First-principles data

formula	space group	functional	remark	result
Pd2Al3Sn	Pn-3m	PET-OMAD-S (machine-learned potential)	-	unit cell volume (12 atoms) 218.8 Å³
NaBaAgSnS4	I-4	PET-OMat-S (machine-learned potential)	-	volume of the conventional unit cell 424.6 Å³; number of formula units Z 2; volume per atom 26.53 Å³
Ti2CS MAX phase	-	r²SCAN	-	cell volume V (8 atoms) 99.68 Å³
Hf3C2N	Immm	r²SCAN	-	volume of the conventional unit cell (12 atoms) 146.3 Å³; volume per atom 12.19 Å³
Ta2WC2Si	I4mm	GGA-PBEsol	-	cell volume V 158.7 Å³; number of atoms in the cell 12
PdZn5	Amm2	r²SCAN	-	conventional cell volume (Z = 2) 168.9 Å³
AuGaTeS	Cc	r2SCAN+rVV10	-	cell volume 401.9 Å³; number of formula units Z 4; volume per atom 25.12 Å³
BiSbSe2Te	Cm	PBE+D3(BJ)	-	volume of the unit cell (10 atoms) 289.6 Å³; volume per atom 28.96 Å³
Ni2Co4Al3	P-3m1	EAM (force field)	-	unit cell volume (Z = 1) 111.4 Å³; volume per atom 12.38 Å³
Co2IrO4	C2221	r2SCAN+U	-	cell volume V (Z = 8) 616.6 Å³; volume per atom 11.01 Å³
SnIrF6	R-3	GGA-PBEsol	doubtful	cell volume V (hexagonal axes) 360.1 Å³; number of formula units Z 3; volume per atom 15.00 Å³
FeS	I-4m2	GGA-PBE	-	unit-cell volume (Z = 2) 67.09 Å³
β-Ta	P42/mnm	GGA-PBEsol	-	cell volume V 541.8 Å³; number of atoms in the cell 30
AlBAsSb	R3m	rev-vdW-DF2	-	unit cell volume (hexagonal axes, Z = 3) 236.6 Å³
K3NaSe2O6	P-3	SevenNet-l3i5 (machine-learned potential)	-	unit cell volume 218.7 Å³; number of formula units Z 1
LaPdAg	Pnma	r²SCAN	-	unit cell volume 272.3 Å³; number of formula units Z 4